Calculated properties

Within HSE06+D3(BJ), VMo₂TaS₈ (Pmm2, orthorhombic) is found to have a volume of the conventional unit cell (12 atoms) of 202.2 Å³.

Ti (P6₃/mmc, hexagonal) was studied in r²SCAN, where its volume of the conventional unit cell equals 69.76 Å³, its number of atoms in the cell equals 4 and its volume per atom equals 17.44 Å³.

MoRu (P-6m2) was studied in PBE, where its volume of the conventional unit cell equals 29.58 Å³, its number of formula units Z equals 1 and its volume per atom equals 14.79 Å³.

Fe₃Si (Fm3̄m, cubic) was studied in r²SCAN (remark: doubtful), where its volume of the conventional unit cell (16 atoms) equals 178.0 Å³ and its volume per atom equals 11.12 Å³.

Within PBEsol, InAlSb₂ (P3m1, trigonal) is found to have a volume of the conventional unit cell of 127.4 Å³ and a number of atoms in the cell of 4.

NaCd₂InSe₂S₂ (Fmm2, orthorhombic) was studied in r²SCAN, where its volume of the conventional unit cell (32 atoms) equals 886.5 Å³ and its volume per atom equals 27.70 Å³.

Within r²SCAN, beta-MoGe₂ is found to have a volume of the conventional unit cell of 90.05 Å³ and a number of formula units Z of 2.

Within revTPSS, InGaAlN₃ (Imm2, orthorhombic) is found to have a volume of the conventional unit cell (12 atoms) of 123.8 Å³ and a volume per atom of 10.32 Å³.

Ca₃WO₆ (C2/m, monoclinic) was studied in HSEsol, where its volume of the conventional unit cell equals 255.2 Å³ and its number of atoms in the cell equals 20.

Within r²SCAN, ZnCrO₄ (I4₁/amd, tetragonal) is found to have a volume of the conventional unit cell of 267.8 Å³ and a number of formula units Z of 4.

SrMn₂O₃ (Cmmm, orthorhombic) was studied in CHGNet 0.3.0 (machine-learned potential), where its volume of the conventional unit cell (Z = 2) equals 181.7 Å³ and its volume per atom equals 15.14 Å³.

Within HSEsol, CaBi₂ (Cmcm, orthorhombic) is found to have a volume of the conventional unit cell of 358.7 Å³ and a number of atoms in the cell of 12.